First-principles data

HSE06 hybrid DFT run on orthorhombic CCr2N3Ti2 (Cmm2, no. 35), +1% uniaxial strain parallel to [001] finished: magnetic moment per atom = 0.00 μB/atom
r2SCAN+rVV10 run on cubic Au3Bi4Sm3 (I-43d, no. 220) finished: electron density-of-states effective mass = 0.61 m_0, conduction band effective density of states Nc at 300 K = 1.2e+19 cm⁻³, energy separation to the next conduction band = 0.00 eV, effective mass of holes = 1.2 m_0, m*_DOS,h = 7.0 m_0, NV (300 K) = 4.7e+20 cm⁻³